Computed values

HSE06 run on Ra4Hf3TiO12 in P4/mmm finished: total spin moment = 0.00 μB/formula unit
r2SCAN run on laurionite-type Sr(OH)I finished: total spin moment = 0.00 μB per formula unit